Calculated properties

Crystal  Space group  System  Functional  Result
tetragonal RbKCaH$_4$  I4mm, No. 107  strained +3.6% in shear between [001] and [100]  DFT-PBEsol  E(ε) − E(0) 0.929 meV/atom; shear stress σ$_s$ 0.418 GPa
monoclinic Li$_2$B$_2$O$_4$(OH)$_4$  P2$_1$/c, No. 14  -  r²SCAN and r²SCAN+rVV10  static dielectric constant 4.4
cubic AgMn$_4$Se$_8$  F$\bar{4}$3m, No. 216  -  DFT-r2SCAN  bulk elastic modulus 49 GPa
tetragonal La$_2$Zr$_2$O$_5$Te$_2$  I4/mmm, No. 139  -  r²SCAN+rVV10  conduction-band density-of-states effective mass 1.7 m₀; conduction band effective density of states N$_c$ at 300 K 5.5e+19 per cm³; gap to the next-higher conduction band 0.03 eV; hole effective mass m$_p$* 0.57 m₀; hole DOS effective mass 1.9 m₀; effective density of states at the valence band edge at 300 K 6.4e+19 per cm³